Formula	Space group	Case	Method	Remark	Result	experiment
orthorhombic SrCu₅Al₇	Imm2	-	r2SCAN meta-GGA	-	R(450 nm) 66 %; R(550 nm) 63 %; R(633 nm) 63 %; R(650 nm) 63 %	-
rhombohedral NaBa₃TaO₆	R3̄c	electrons	r2SCAN with spin–orbit coupling	-	Seebeck coefficient at 900 K and a carrier concentration of 1e+18 cm⁻³ -718 μV K⁻¹; Seebeck coefficient at 900 K and a carrier concentration of 1e+19 cm⁻³ -520 μV K⁻¹; Seebeck coefficient at 900 K and a carrier concentration of 1e+20 cm⁻³ -322 μV K⁻¹; Seebeck coefficient at 900 K and a carrier concentration of 1e+21 cm⁻³ -125 μV K⁻¹	-
tetragonal CuZnTe₂	I4̄2d	(110) surface plane	r2SCAN+rVV10	-	electron work function 5.47 eV	-
orthorhombic Co₃Pd₂Ga₈	Cmmm	-	r2SCAN meta-GGA	-	theoretical E_gap 0.00 eV	-
post-aragonite calcium carbonate	Pmmn	-	rSCAN	doubtful	harmonic mean of the directional hole effective masses 1.409 mₑ	-
SrCeAg2Br8	P-1	-	r2SCAN+rVV10 shifted to the HSE06 gap	-	refractive index at 59° from [001] at a wavelength of 589 nm 1.91; refractive index at 589 nm in a direction 22° from the b axis 2.10; index of refraction at 41° to the a-axis for a wavelength of 589 nm 2.29	-
Cs4YbSn3Se9	R3	-	r2SCAN+rVV10	-	theoretical E_gap 0.19 eV	-
tetragonal CoNi	P4/nmm	(4,4) superlattice	DFT (PBEsol)	-	D(E) averaged from about 0.4 eV below to about 0.4 eV above EF 1.266 states/eV per atom; spin polarisation of the electronic states near the Fermi level -61.66 %; largest atomic spin magnetic moment 1.627 μ_B; magnetocrystalline anisotropy energy (positive for an easy axis) -0.014 meV atom⁻¹; magneto-crystalline anisotropy energy (MAE) per volume (positive values favour an easy axis) -0.218 MJ/m³; orbital magnetic moment of the most magnetic element 0.068 μ_B	Co0.5Ni0.5 (alloy, Fm-3m): magnetic anisotropy constant = -0.0108 MJ/m³ (293 K, K1; composition in %); CoNi (Fm-3m): ordered moment = 1.8 μB (for Co, neutron diffraction)
monoclinic Tl₃Sr₂USe₆	C2/m	-	r2SCAN+rVV10	-	formation energy from the elements -1.40 eV per atom	-
AuAsO4	C2/c	on the lattice of AuPO4	HSE06 hybrid DFT	-	theoretical E_gap 3.79 eV	-
monoclinic BaSbBr	P2₁/m	-	r2SCAN+rVV10	may be too low, without LO-TO splitting	phonon cut-off frequency ν_max 159 cm-1	-
Pm-3m PrCd(110) on Fm-3m Mg2Ge(110)	-	-	r2SCAN+rVV10	-	closest atomic contact across the interface 2.79 Å; interface dipole -0.326 eV	-
orthorhombic KSF₅	Pnma	-	r2SCAN meta-GGA	-	shortest S–F distance 1.60 Å; shortest K–F distance 2.77 Å	-
film of W (100) (Pm3̄n) on SiC (100) (F4̄3m)	-	-	r2SCAN+rVV10	-	closest atomic contact across the interface 2.04 Å	-
tetragonal Ta₂Rh₂In	I4/mmm	(001) surface plane, thickness t = 8.4 Å	r2SCAN+SOC	-	electron work function 4.61 eV	-
tetragonal ZrRhPtIn	I4̄m2	-	r2SCAN meta-GGA	-	electron occupation of the 4d subshell per zirconium atom 2.9; Zr 4d-band center vs. EF (occupied states) -3.23 eV; electron occupation of the 4d subshell per rhodium atom 8.4; Rh 4d-band center vs. EF (occupied states) -2.83 eV; electron occupation of the 5d subshell per platinum atom 8.9; Pt 5d-band center vs. EF (occupied states) -4.14 eV	-